NaInO2 (R-3m) was studied in DFT-PBEsol, where its unit cell volume (hexagonal axes, Z = 3) equals 149.5 Å³. AuWTa₂ (P4/nmm) was studied in DFT-PBEsol, where its unit-cell volume (8 atoms) equals 134.9 Å³. YScZn17 (R3m) was studied in DFT-r2SCAN, where its volume of the conventional unit cell (hexagonal axes, Z = 3) equals 864.7 Å³. Within MACE-MPA-0 (machine-learned potential), NbTi₅C₃N₃ (P3m1) is found to have a cell volume V (Z = 1) of 120.3 Å³. L12 PbPt₃ was studied in PET-OMAD-S (machine-learned potential), where its unit-cell volume equals 67.38 Å³ and its number of formula units Z equals 1. AgPd₅ (C2/m) was studied in PET-OMat-S (machine-learned potential), where its unit cell volume equals 188.4 Å³ and its number of atoms in the cell equals 12. Within DFT-PBEsol, Ti₂CaBaO₆ (Fm-3m) is found to have a cell volume V of 482.0 Å³ and a number of formula units Z of 4. Within DFT-PBEsol, Al₃NiAu₂Ti₂Hf (Amm2) is found to have a unit-cell volume of 290.2 Å³, a number of formula units Z of 2 and a volume per atom of 16.12 Å³. ordered Cd₀.₇₅Zn₀.₂₅S (P-43m) was studied in DFT-r2SCAN, where its volume of the unit cell (8 atoms) equals 190.0 Å³ and its volume per atom equals 23.75 Å³. Within DFT-HSE06, Cd4ZnS4Se (Imm2) is found to have a unit cell volume (20 atoms) of 498.9 Å³. Within vdW-DF-cx, PbSnS2 (Cm) (remark: doubtful) is found to have a unit-cell volume of 408.4 Å³ and a number of atoms in the cell of 16. Within WC, LaZn₂Si₂ (P4/mmm) is found to have a volume of the unit cell (Z = 1) of 91.76 Å³.